First-principles data

Ca2Cu6As5 [I4/mmm] / DFT-r2SCAN / nearest neighbours (Cu–As): 2.45 Å / nearest neighbours (Ca–As): 3.15 Å
Hf3MoB4 [Pm] / DFT-r2SCAN / mean interband ε2 from 800 to 2500 nm: 25
CuAg [Pmmn] / DFT-r2SCAN / volume: 15 Å³/atom
TlCo2Br6 [C2/c] / r2SCAN+U+rVV10 / energy above hull: 97 meV/atom / density: 4.83 g/cm³ / formation energy with spin-orbit coupling: -0.578 eV/atom
Sn2SO2 [Cm] / rVV10 / formation energy: -1.2 eV/atom
Ba3SnS [Pnma] / DFT-HSE06 / computed band gap: 1.0 eV
r-BN, +1% isotropic strain within the (0001) plane / DFT (LDA) / energy relative to the unstrained cell: 5.411 meV/atom / mean in-plane stress, positive in tension: 11.18 GPa
Cs4La3PuTe8 [R-3m] / r2SCAN+rVV10 / sizes of spin moments (with spin-orbit coupling, Pu): 4.80 μB / net spin moment (with spin-orbit coupling): 4.86 μB per formula unit